Pd5RhV2 (space group I4/mmm) / r2SCAN meta-GGA (remark: doubtful) / cell volume V (16 atoms) 229.6 Å³ / volume per atom 14.35 Å³